First-principles data

formula	symmetry	theory	result
Cu₄Te₂SeS	No. 121	r²SCAN+rVV10	volume of the conventional unit cell 339.0 Å³; number of formula units Z 2
Ta₂Ni₂GeSi	No. 26	vdW-DF2	unit-cell volume 177.5 Å³; number of atoms in the cell 12
wurtzite BeO	No. 186	PET-OMAD-S (machine-learned potential)	unit cell volume 27.51 Å³; number of formula units Z 2; volume per atom 6.877 Å³
c-BN	-	PBE+D3	volume of the conventional unit cell (8 atoms) 47.23 Å³